DFT results

compound & space group & theory & result \\
\hline
tetragonal AlFe$_5$Hf$_4$ & P4/mmm, tetragonal & DFT-r2SCAN & Fe–Fe nearest-neighbor distance 2.40 Å; minimum iron–aluminum bond distance d$_{min}$ 2.54 Å; minimum hafnium–iron bond distance d$_{min}$ 2.71 Å \\
orthorhombic ScBeRbTe$_3$ & Cmcm, orthorhombic & r2SCAN+rVV10 & minimum beryllium–tellurium bond distance d$_{min}$ 2.46 Å; minimum scandium–tellurium bond distance d$_{min}$ 2.91 Å; minimum rubidium–tellurium bond distance d$_{min}$ 3.63 Å \\
monoclinic Pd$_2$ThEu & P2$_1$/m, monoclinic & DFT-r2SCAN & minimum thorium–palladium bond distance d$_{min}$ 2.94 Å; minimum europium–palladium bond distance d$_{min}$ 3.19 Å \\
monoclinic CaAsP & Cc, monoclinic & DFT-r2SCAN & minimum arsenic–phosphorus bond distance d$_{min}$ 2.34 Å; minimum calcium–phosphorus bond distance d$_{min}$ 2.98 Å \\
Zr2Ga2Al & C2/m & DFT-r2SCAN & minimum gallium–aluminum bond distance d$_{min}$ 2.49 Å; Ga–Ga nearest-neighbor distance 2.49 Å; minimum zirconium–gallium bond distance d$_{min}$ 2.82 Å \\
monoclinic Fe$_2$La$_2$O$_5$S$_2$ & C2/m, monoclinic & DFT-r2SCAN & minimum iron–oxygen bond distance d$_{min}$ 1.75 Å; S–S nearest-neighbor distance 2.08 Å; minimum lanthanum–oxygen bond distance d$_{min}$ 2.34 Å \\
Ba5Co5O13Cl & C2/m & r2SCAN+U & minimum cobalt–oxygen bond distance d$_{min}$ 1.75 Å; minimum barium–oxygen bond distance d$_{min}$ 2.63 Å; minimum barium–chlorine bond distance d$_{min}$ 2.96 Å \\
C₁₀H₁₀LiNO₃ & #5 & r2SCAN+rVV10 & minimum nitrogen–hydrogen bond distance d$_{min}$ 1.03 Å; minimum carbon–hydrogen bond distance d$_{min}$ 1.08 Å; minimum carbon–oxygen bond distance d$_{min}$ 1.25 Å; C–C nearest-neighbor distance 1.37 Å; minimum lithium–oxygen bond distance d$_{min}$ 1.91 Å \\